DFT results

1. hexagonal AuTiS2 (P6_3/mmc, hexagonal): r2SCAN net moment 0.00 μB/formula unit